Calculated properties

| formula | symmetry | case | method | remark | result |
|---|---|---|---|---|---|
| LaAgOS (lanthanum silver oxysulfide) | No. 129 | Va_La, in the growth that favours it most | r²SCAN with HSE06 band edges | The perfect crystal gains by a distortion that a defect or a carrier set off in another calculation, so it is probably unstable at 0 K, and these numbers are for the undistorted form | formation energy in the 0 charge state with the Fermi level at the valence band maximum 6.24 eV; formation energy in the -1 charge state with the Fermi level at the valence band maximum 6.26 eV; formation energy in the -2 charge state with the Fermi level at the valence band maximum 6.35 eV; formation energy in the -3 charge state with the Fermi level at the valence band maximum 6.54 eV |
| Ca2Ag3GaAl4 | P-4m2 | - | DFT (r2SCAN) | - | Ga quadrupolar coupling constant C_Q (absolute value) 14.7 MHz; highest Ga NQR frequency 7.34 MHz |
| TaPtS5 | Cmcm | - | HSE06 + SOC | - | undoped conductivity σ divided by scattering time τ at room temperature 120 ×10¹⁸ per Ω m s; undoped conductivity σ divided by scattering time τ at 600 K 120 ×10¹⁸ per Ω m s; undoped conductivity σ divided by scattering time τ at 900 K 120 ×10¹⁸ per Ω m s |
| Cd2Ru(CN)6 (cadmium hexacyanoruthenate(II)) | No. 162 | - | hybrid DFT (HSE06) | - | calculated bandgap 4.04 eV |
| Pd7PtCu4 | No. 2 | - | DFT (r2SCAN) | - | Pd–Cu nearest-neighbor distance 2.61 angstrom; Pd–Pt nearest-neighbor distance 2.69 angstrom |
| Tl2Ge2O7 | P21/c | - | DFT (r2SCAN) | - | smallest principal value of the conduction-band effective mass tensor 0.20 m_e; heaviest principal electron mass 0.22 m_e; energy of the next band above the CBM at the same k-point, relative to the CBM 2.45 eV; minimum interband spacing to the next-higher band over near-edge electron states 2.18 eV; energy separation between the CBM and the opposite-spin conduction band edge 0.00 eV; m_h* along the lightest direction 1.57 m_e |
| ScMg2Zn | No. 139 | - | DFT (r2SCAN) | - | magnetic moment 0.00 μB per atom |
| MnFe2Pt(100) | No. 139 | 5.4 Å film | DFT-PBEsol | not the ground state | average DOS within approximately ±0.2 eV of the Fermi level 1.300 states/eV per atom; electron spin polarization in an energy window around E_F -34.11 %; max. atomic spin moment m_s 3.889 μB |
| polar lithium osmate | - | - | DFT (r2SCAN) | - | ΔE_f -1.52 eV per atom |
| CaRh6Ge3Si | P-6m2 | - | DFT (r2SCAN) | - | ρλ along the worst axis 20.5 ×10⁻¹⁶ Ω m² |
| Ti(0001)/trigonal Pr2O3(0001) stack | - | - | r²SCAN+rVV10 | - | shortest distance across the interface 1.96 angstrom; interface dipole potential step ΔV 2.51 eV |
| NbRuGe | No. 187 | - | PBEsol+DMFT | - | largest lasting magnetic moment of any d shell in the paramagnetic regime 0.104 μB; largest unscreened (instantaneous) d-shell local moment 1.732 μB; quasi-particle mass in units of the bare band mass 1.121 |